* Sr5Ca3Te8 in No. 166: r²SCAN+rVV10 electron DOS mass mde 0.74 mₑ, CB effective density of states at 300 K 1.6e+19 cm^-3, spacing of the two lowest CBs 0.01 eV, valence-band hole effective mass 0.64 mₑ, valence band DOS mass 1.1 mₑ, NV (300 K) 2.9e+19 cm^-3
* Cu4SSeTe2 in No. 156, +3% biaxial strain in (10-10), no Poisson relaxation: MACE-MPA-0 (machine-learned potential) frequency of the lowest Γ-point optical mode (negative values denote imaginary frequencies) 34.56 cm^-1
* Y7AuSe5 in No. 63: r²SCAN+rVV10 average QTAIM atomic volume of Y 17.7 Å3, average QTAIM atomic volume of Au 42.6 Å3, average QTAIM atomic volume of Se 31.1 Å3
* AgCd2AlSe4 in No. 121: DFT-r2SCAN average volume per atom 26.7 A^3/atom
* NaLiB2C2 in No. 164, 3/3 superlattice: DFT-r2SCAN average volume per atom 8.5 A^3/atom
* Si2SeS3 in No. 8: DFT-r2SCAN refractive index for light polarized at θ = 57° from z and φ = 180° from x 1.862, refractive index for light polarized at θ = 33° from z and φ = 0° from x 1.946, index of refraction for b-polarized light 2.253
* Cs2NH5 in Cm: DFT-HSE06 calculated band gap 3.92 eV
* LiAlMo2O8 in P-1, (001) surface, against: CdTe: band alignment (HSE06, as a correction to r²SCAN+rVV10) (remark: about 1.6 eV less on a face of like energy) HSE06 CBO vs. CdTe 0.65 eV, HSE06 min(CBO, VBO) vs. CdTe 0.65 eV